DFT results

Compound, Space group, Theory, Remark, Result
monoclinic Cs3Ti10O10N5, C2/m, DFT (r2SCAN), -, total magnetic moment 0.00 μB per formula unit
rhombohedral Sr3VMnO8, R3m, TPSS, another spin order may be lower, net magnetic moment 2.00 μB/formula unit
tetragonal Mg2Ru4Al3, I4/mmm, DFT (r2SCAN), -, magnetic moment 0.00 μB/formula unit
Ru2FeSn, Fm-3m, DFT (PBEsol), -, net moment per formula unit 4.10 μB
CsAgH2, I4/mcm, r2SCAN+rVV10, -, total spin moment 0.00 μB per formula unit
orthorhombic MgNiAl4, Cmcm, DFT (r2SCAN), -, magnetic moment 0.00 μB per formula unit
monoclinic CsTlMo2F6, C2, r2SCAN+U, -, magnetic moment 0.00 μB per formula unit
cubic NaRhPbH6, F-43m, DFT (r2SCAN), -, total magnetic moment 0.00 μB per formula unit
orthorhombic SrAu4Zn, Cmmm, r2SCAN+rVV10, -, total magnetic moment 0.00 μB/formula unit
tetragonal La2NiSnO6, P4/mmm, SCAN, another spin order may be lower, total magnetic moment 2.0 μB per formula unit
tetragonal Fe2ZnAl, P4/mmm, hybrid DFT (HSE06), other calculations of this phase find no net moment, net magnetic moment 5.59 μB per formula unit
cubic Cu2MnGa, Fm-3m, DFT (PBEsol), -, total magnetic moment 3.51 μB per formula unit
monoclinic NpICl3, P21/m, r2SCAN+rVV10, -, net magnetic moment 0.00 μB per formula unit
orthorhombic Co3CuAg2Sn2, Pmm2, DFT (PBEsol), another spin order may be lower, net magnetic moment 3.31 μB per formula unit
MnCoIrSi, P4/nmm, DFT (r2SCAN), -, net magnetic moment 5.0 μB/formula unit
Fe2O3, R-3c, DFT (r2SCAN), other calculations of this phase find no net moment, total magnetic moment 6.62 μB per formula unit